With PW91, we obtain for Pt2NiCu9 (P4/mmm) a conventional cell volume (12 atoms) of 149.4 Å³.

Calculations on AgSnSb (P3m1) with vdW-DF-C09 (remark: doubtful: it relaxed to a cell whose proportions differ from the given one's by over 8%) yield a conventional cell volume of 74.99 Å³, a number of formula units Z of 1 and a volume per atom of 25.00 Å³.

With r2SCAN meta-GGA, we obtain for SnSO5 (C2/c) a conventional cell volume (Z = 4) of 368.9 Å³.

Calculations on orthorhombic Ni2Si with DFT (PBEsol) yield a conventional cell volume (Z = 4) of 127.7 Å³.

With Stillinger-Weber (force field), we obtain for Hg2SSe (P3m1) a conventional cell volume of 318.9 Å³, a number of formula units Z of 3 and a volume per atom of 26.57 Å³.

With r2SCAN+U+rVV10, we obtain for K2FeF4 (I4/mmm) a conventional cell volume (Z = 2) of 219.9 Å³ and a volume per atom of 15.71 Å³.

With r2SCANh, we obtain for La12Sb3PO28 (C2/m) a conventional cell volume of 1282 Å³ and a number of formula units Z of 2.

With r2SCAN meta-GGA, we obtain for CrCdO6I (P-31m) a conventional cell volume (Z = 2) of 226.4 Å³ and a volume per atom of 12.58 Å³.

Calculations on WOs (Pmma) with r2SCAN meta-GGA yield a conventional cell volume (4 atoms) of 59.92 Å³.

With r2SCAN+U, we obtain for Li5Cr7Mo4O19 (P1) a conventional cell volume (Z = 1) of 352.1 Å³.

Calculations on tetragonal BaTiO3 with DFT (PBEsol) yield a conventional cell volume (5 atoms) of 63.28 Å³.

With MACE-MPA-0 (machine-learned potential), we obtain for Hf8CoPd3 (P4/mmm) a conventional cell volume of 228.7 Å³ and a number of atoms in the cell of 12.